Simulation summary

Sc$_3$CoSn$_3$ (space group C2/m) | r²SCAN | volume of the unit cell: 599.8 Å³ | number of atoms in the cell: 28 | volume per atom: 21.42 Å³